Computed values

H2BOF3 (space group P21/c) / r2SCAN+rVV10 / density of states effective mass for electrons: 0.62 mₑ / effective density of states in the conduction band at room temperature: 1.2e+19 per cm³ / ΔE to next CB: 2.18 eV / hole effective mass: 15 mₑ / m*_DOS,h: 16 mₑ / valence band effective density of states N_v at room temperature: 1.7e+21 per cm³